DFT results

MgBe8C3N2 in P-3m1 by r²SCAN => unit cell volume (Z = 2) 197.1 Å³
PrNi5 in P6/mmm by r2SCAN+D3 => unit cell volume 81.78 Å³, number of atoms in the cell 6, volume per atom 13.63 Å³
MgTaPt2 in Pmm2, No. 25 by r²SCAN => unit cell volume 64.39 Å³, number of formula units Z 1
C15H11NO4S in P-1, No. 2 by r2SCAN+rVV10 => unit cell volume 615.7 Å³, number of formula units Z 2
kesterite-type CuZn2InS4 by r²SCAN => unit cell volume 325.8 Å³, number of formula units Z 2
Ta2VN3 in P-62m by SevenNet-0 (machine-learned potential) => unit cell volume (6 atoms) 67.09 Å³, volume per atom 11.18 Å³
Ca2V2CrO8 in C2/m, No. 12 by PBE+U => unit cell volume (26 atoms) 320.6 Å³, volume per atom 12.33 Å³
Zr4SnB2N2 in P3m1, No. 156 by r²SCAN => unit cell volume 247.3 Å³, number of atoms in the cell 18
NaAcN2H2 in Cm, No. 8 by r²SCAN => unit cell volume 162.4 Å³, number of atoms in the cell 12
InBr2Cl in Cm, No. 8 by r2SCAN+rVV10 => unit cell volume (16 atoms) 472.2 Å³
Cs3Mg2F7 in I4/mmm, No. 139 by r²SCAN => unit cell volume 403.7 Å³, number of formula units Z 2
LiTaNCl in P-6m2, No. 187 by PBEsol => unit cell volume (8 atoms) 105.6 Å³, volume per atom 13.20 Å³